Task: estimate the r2SCAN+rVV10 with HSE06 band edges result for a tellurium antisite on the antimony site in rhombohedral AlZnSbTe in R3m, no. 160 (under the most favorable growth conditions for the defect).
Answer: E_form (EF at midgap) 0.53 eV

Q: What does r²SCAN give for rhombohedral Nb16Li15O48 in R3, no. 146?
A: The Nb 4d orbital occupancy per atom is 2.5, the centroid of the occupied Nb 4d PDOS (EF = 0) is -3.31 eV, the O 2p orbital occupancy per atom is 4.9 and the centroid of the occupied O 2p PDOS (EF = 0) is -1.88 eV.

Task: estimate the r²SCAN result for cubic AuCu4Gd in F-43m, no. 216.
Answer: 450 nm reflectance 55 %, 550 nm reflectance 54 %, 633 nm reflectance 45 % and 650 nm reflectance 43 %

Q: What does r²SCAN give for tetragonal WTa3 in P4/mmm, no. 123?
A: The average Bader volume of Ta is 16.5 Å3 and the average Bader volume of W is 20.1 Å3.

Q: What does r²SCAN give for triclinic KC3O5N4H in P-1, no. 2?
A: The stiffness matrix element C45 is 2.6 GPa, the stiffness matrix element C46 is 0.5 GPa and the stiffness matrix element C56 is 0.1 GPa.

Task: estimate the r2SCAN+U result for hexagonal Cs2NaFeF6 in R-3m (at 300 K).
Answer: ω at 50% κph accumulation 34 1/cm and ω at 90% κph accumulation 87 1/cm

Q: What does r²SCAN give for Ta2Ru5AlB2 in P4/mbm?
A: The mean interband ε″ (800–2500 nm) is 18.

Task: estimate the r²SCAN result for the Mn 2p photoelectron line of stannite copper manganese tin sulfide in I-42m, no. 121 (reference: ferromagnetic MnP, in space group 62).
Answer: initial-state BE shift -0.66 eV

Q: What does SCAN+rVV10 give for hexagonal ZnSnS2 in P63mc, no. 186?
A: The mean atomic volume is 23 Å³/atom.

Task: estimate the r²SCAN result for Zr3Co2 in Immm.
Answer: Vzz at the Co nucleus -2.16 ×10²¹ V/m², EFG asymmetry (Co) 0.26, modulus of the cobalt nuclear quadrupole coupling e²Qq/h 22.0 MHz and Co NQR frequency ν_NQR (highest line) 4.67 MHz

Task: estimate the r²SCAN result for Ba2RhPd3In4 in P-4m2 (remark: elastically unstable).
Answer: stiffness matrix element C11 88.9 GPa, stiffness matrix element C12 50.4 GPa, stiffness matrix element C13 64.0 GPa, stiffness matrix element C33 88.3 GPa, stiffness matrix element C44 8.5 GPa and stiffness matrix element C66 -2.3 GPa

Task: estimate the r²SCAN result for tetragonal PdRb3F5 in P4/mbm, no. 127.
Answer: bulk modulus B0 28 GPa

Task: estimate the r²SCAN result for Sc3MgAl2 in P4/mmm.
Answer: DOS at the Fermi level 0.59 per eV per atom

Q: What does r²SCAN give for cubic BiPtHf6 in Pm-3, no. 200?
A: The Hf–Hf nearest-neighbor distance is 2.66 Å, the closest Hf–Pt contact distance is 3.06 Å and the closest Hf–Bi contact distance is 3.10 Å.

Task: estimate the r²SCAN result for BaCaGe4O10 in P1.
Answer: minimum optical phonon frequency ω_min at the Γ point (imaginary modes negative) 75.84 1/cm, average high-frequency dielectric constant 3.680 and long-wavelength refractive index n∞ averaged over polarisation directions 1.918

Task: estimate the r²SCAN result for rhombohedral AlGa3Zn3 in R-3, no. 148.
Answer: formation energy 0.1 eV per atom